{"formula": "Li2MgZrSe4", "sg": "P2/m", "xc": "DFT (PBEsol)", "unit-cell volume (Z = 1) [Å³]": 159.8}
{"formula": "cubic Ge₇Si", "sg": "P4̄3m, No. 215", "xc": "DFT (LDA)", "volume of the unit cell [Å³]": 172.1, "number of atoms in the cell": 8}
{"formula": "cubic lithium niobate", "xc": "DFT (PBEsol)", "volume of the unit cell (Z = 1) [Å³]": 60.40}
{"formula": "monoclinic AlGeBi", "sg": "Pm, No. 6", "xc": "r2SCAN+rVV10", "unit-cell volume [Å³]": 1915, "number of atoms in the cell": 78}
{"formula": "tetragonal RhGdP", "sg": "I4₁md, No. 109", "xc": "DFT (r2SCAN)", "cell volume V (Z = 4) [Å³]": 225.8, "volume per atom [Å³]": 18.82}
{"formula": "orthorhombic VLaAs₃", "sg": "Pbcm, No. 57", "xc": "DFT (r2SCAN)", "unit-cell volume [Å³]": 419.8, "number of atoms in the cell": 20}
{"formula": "triclinic AlEuCs₃Te₄", "sg": "P1, No. 1", "xc": "DFT (PBE)", "volume of the conventional unit cell (Z = 1) [Å³]": 463.6, "volume per atom [Å³]": 51.51}
{"formula": "Ag5InPO6", "sg": "P312", "xc": "DFT (LDA)", "conventional cell volume [Å³]": 159.2, "number of formula units Z": 1}
{"formula": "tetragonal CuTlO", "sg": "I4̄m2, No. 119", "xc": "DFT (r2SCAN)", "conventional cell volume (Z = 8) [Å³]": 455.8}
{"formula": "Lu2Al3P3S3", "sg": "Pmm2", "xc": "PET-OMat-S (machine-learned potential)", "unit cell volume [Å³]": 279.4, "number of formula units Z": 1, "volume per atom [Å³]": 25.40}
{"formula": "monoclinic NbLa₂NaO₆", "sg": "P2₁/c, No. 14", "xc": "hybrid DFT (HSE06)", "unit cell volume [Å³]": 277.0, "number of atoms in the cell": 20}
{"formula": "monoclinic Ga₂SeSTe", "sg": "Cc, No. 9", "xc": "DFT (r2SCAN)", "cell volume (Z = 4) [Å³]": 549.0}